{"formula": "LiMgAlO3", "sg": "Imm2, no. 44", "xc": "DFT-PBEsol", "lowest optical phonon at the zone centre (negative if imaginary) [cm⁻¹]": 287.5, "mean lattice thermal conductivity at 300 K [W/(m K)]": 22.30, "mean lattice thermal conductivity at 300 K with a single isotope of each element [W/(m K)]": 22.77}
{"formula": "Cu2NiO4", "sg": "C2/c", "xc": "r2SCAN+U", "magnetic moment [μB/atom]": 0.0}
{"formula": "defect chalcopyrite HgAl2Se4", "xc": "DFT-HSE06", "calculated least direct gap [eV]": 2.41, "calculated band gap with spin-orbit coupling [eV]": 2.28}
{"formula": "Li3Ba2SrBi3", "sg": "P6_3/mcm, no. 193", "xc": "r2SCAN+rVV10", "shear modulus [GPa]": 25.1, "Young's modulus [GPa]": 59}
{"formula": "cubic SrZrO3(100) grown on cubic BN(100)", "xc": "r2SCAN+rVV10", "work of separation [J/m²]": 2.95, "shortest distance across [Å]": 1.39, "interface dipole [eV]": -1.88}
{"formula": "YbHg3", "sg": "P63/mmc", "xc": "DFT-r2SCAN", "colour CIELAB (L*)": 86, "colour CIELAB (a*)": -2, "colour CIELAB (b*)": -2, "colour CIELAB (C*)": 2}
{"formula": "Ca2P2S6", "sg": "P2_1/c, no. 14", "case": "As-on-S substitution (AsS), reduced coordinates (0.27, 0.69, 0.95), position 4e", "xc": "DFT-HSE06", "remark": "further charges may be stable", "transition level above valence band (+3/+1) [eV]": 0.53, "transition level below conduction band (+3/+1) [eV]": 3.70, "transition level above valence band (+1/0) [eV]": 1.59, "transition level below conduction band (+1/0) [eV]": 2.63, "transition level above valence band (0/-1) [eV]": 1.83, "transition level below conduction band (0/-1) [eV]": 2.40}
{"formula": "Ni2Pt3Cu3", "sg": "Immm, no. 71", "xc": "DFT-r2SCAN", "bulk modulus [GPa]": 209}
{"formula": "YRh4P3", "sg": "P4/mmm, no. 123", "xc": "DFT-r2SCAN", "volume [Å³/atom]": 15}
{"formula": "ScNbPt2Sn2", "sg": "Pmn2_1, no. 31", "xc": "r2SCAN with spin–orbit coupling", "remark": "The undoped crystal's own electrons and holes change the coefficient by 10 μV/K or more up to 10¹⁸ per cm³ at 600 K and up to 10¹⁹ at 900 K, and the second set's often at heavier doping and lower temperature too. Those values, of which some even have their sign reversed, hang on the gap, and on giving electrons and holes the same relaxation time. HSE06 gives these bands a gap of 0.88 eV", "undoped Seebeck coefficient (300 K) [μV/K]": -114, "undoped Seebeck coefficient (600 K) [μV/K]": -57, "undoped Seebeck coefficient (900 K) [μV/K]": -42}
{"formula": "LaZnFeTiO6", "sg": "Pc, no. 7", "xc": "r2SCAN+U", "magnetic moment [μB/atom]": 0.0}
{"formula": "SrB2Se4", "sg": "R-3, no. 148", "xc": "DFT-HSE06", "calculated least direct gap [eV]": 3.21, "calculated band gap with spin-orbit coupling [eV]": 3.20}
{"formula": "Mn3N", "sg": "P6_322, no. 182", "case": "ε_biax = -1.6% in the (10-10) plane", "xc": "DFT-PBEsol", "density of states within about 0.2 eV of the Fermi level [states/eV per atom]": 1.260, "spin polarisation near the Fermi level [%]": 16.89, "largest spin moment on one atom [μB]": 1.114, "energy relative to the unstrained cell [meV/atom]": 6.772, "mean in-plane stress, positive in tension [GPa]": -7.246}
{"formula": "U3HfSb5", "sg": "P6_3/mcm, no. 193", "xc": "r2SCAN+rVV10", "formation energy [eV/atom]": -0.7}
{"formula": "I-42d CuGaS2(110) on F-43m CdTe(110)", "xc": "r2SCAN+rVV10 with HSE06 band edges", "valence offset (film less substrate) [eV]": -0.23, "conduction offset (film less substrate) [eV]": 0.66}
{"formula": "perovskite calcium tin oxide", "case": "vanadium-on-Sn substitution", "xc": "r2SCAN with HSE06 band edges", "unpaired electrons (charge +1)": 0.00, "unpaired electrons (charge 0)": 1, "unpaired electrons (charge -1)": 2}
{"formula": "Cu3(TeO3)2F2", "sg": "C2/m", "xc": "r2SCAN+rVV10", "gap slope with pressure [meV/GPa]": -27.3, "calculated gap slope with log volume [eV]": 1.04, "calculated least direct gap slope with log volume [eV]": 0.68, "log moment slope with log volume": 0.12, "hydrostatic bulk modulus [GPa]": 38.0}
{"formula": "(11-20)-oriented Y2TeS surface", "sg": "R3m, no. 160", "case": "slab thickness = 7.9 Å", "xc": "DFT-HSE06", "remark": "doubtful: it includes the strain energy of another functional's geometry", "surface energy [J/m2]": 1.0}
{"formula": "Ag2Te2O7", "sg": "Imma", "xc": "DFT-HSE06", "calculated band gap [eV]": 0.7}
{"formula": "CaZrO3(001) grown on SnO2(100)", "xc": "r2SCAN+rVV10", "work of separation [J/m²]": 2.15, "shortest distance across [Å]": 2.04, "interface dipole [eV]": -2.52}
{"formula": "MgYAuGa", "sg": "F-43m, no. 216", "xc": "BEEF-vdW", "volume [Å³/atom]": 21}
{"formula": "KTi3C2O2", "sg": "R-3m", "xc": "DFT-r2SCAN", "volume [Å³/atom]": 11}
{"formula": "Ca2Ni2Ga", "sg": "Immm, no. 71", "xc": "DFT-r2SCAN", "states at the Fermi level [per eV per atom]": 0.46}
{"formula": "CsRbTe", "sg": "P4/nmm, no. 129", "xc": "RS-DDH", "calculated band gap [eV]": 3.5}